Within HSE06, BaBi2F8 [C2/m, No. 12] is found to have a calculated direct band gap of 5.81 eV, a calculated band-gap energy (incl. SOC) of 4.95 eV and a calculated smallest same-k valence-to-conduction gap with SOC of 4.98 eV.